Within r²SCAN+rVV10, Fr4PoSe [P4/mmm] is found to have an E_hull of 34 meV/atom, a theoretical density of 5.69 g/cm^3 and a formation enthalpy with spin-orbit coupling of -1.094 eV/atom.

The Sr self-interstitial in strontium thorium bromide (SrThBr6) [Pmma] was studied in r²SCAN+rVV10 with HSE06 band edges (remark: further charges may be stable), where its PL FWHM (300 K, hole capture, initial charge +1) equals 0.42 eV.

C-terminated tungsten carbide (0001) with a gold (111) overlayer was studied in r²SCAN+rVV10, where its separation work equals 2.36 J m⁻², its min(W_sep, 2γ_metal) equals 2.36 J m⁻², its θc equals 22 ° and its equilibrium interface separation deq equals 2.08 Å.

Within r²SCAN shifted to the HSE06 gap, barium silver plutonium oxide (BaAgPuO5) [C2/c] is found to have a refractive index in the long-wavelength limit of 2.28, an electronic part of the relative permittivity (εel) of 5.20, an index of refraction n for 589 nm light of 2.63, a long-wavelength birefringence of 0.114, a Δn at 589 nm of 0.369 and a lowest photon energy with direct absorption coefficient α_dir ≥ 1 μm⁻¹ of 2.27 eV.